Simulation summary

At the r²SCAN+rVV10 level, an orthorhombic Ir2Si(100)/cubic Cu3NbSe4(100) junction (remark: this method failed a lab check: work of separation) shows a separation work of 1.69 J/m². At the r²SCAN+rVV10 level, Pnma SrGd2O4(101) on P42/nmc HfO2(100), fit 3 shows a separation work of 1.81 J/m², a shortest distance across the interface of 2.05 Å and an interface dipole of -1.38 eV. At the r²SCAN+rVV10 level, F-43m GaN(100) on I4/mmm K2HgO2(001) shows a separation work of 1.28 J/m², a shortest distance across the interface of 1.93 Å and an interface dipole of 3.18 eV. At the r²SCAN+rVV10 level, Pt(001) on La2O3(0001) (A-type sesquioxide structure) (remark: this method failed a lab check: a work of adhesion's change between two substrates) shows an ideal work of separation (W_sep) of 1.41 J/m², a W_adh (upper limit 2 × metal surface energy) of 1.41 J/m² and an angle of contact of 116 °.